DFT results

Task: estimate the r2SCAN result for SrGaTaO5 (C2/c).
Answer: conventional cell volume (32 atoms) 436.5 Å³

Q: What does PBE give for Na4LiF5 (I4/mmm)?
A: The unit cell volume is 244.4 Å³ and the number of formula units Z is 2.